DFT-r2SCAN predicts that melt-quenched amorphous iron-zirconium-boron (76 at.% Fe, 10 at.% Zr and 14 at.% B) (remark: a learned potential made the glass) has a gravimetric density of 7.327 g cm⁻³ and a formation energy per atom (E_form) of 0.023 eV/atom.
DFT-r2SCAN gives tetragonal LaCoGe3 (I4mm, #107) a local spin moment on Co of 0.00 μB.